Computed values

| Formula | Symmetry | Functional | Remark | Result |
|---|---|---|---|---|
| α-Ta(110)/rhombohedral Sb2TeSe2(0001) junction, lattice match 2 | - | r²SCAN+rVV10 | - | minimum distance across the interface d_min 2.71 Å |
| Ti2MoRu4Ag | P4/mmm, tetragonal | BLYP | doubtful: it includes the strain energy of another functional's geometry | formation enthalpy -0.18 eV atom⁻¹ |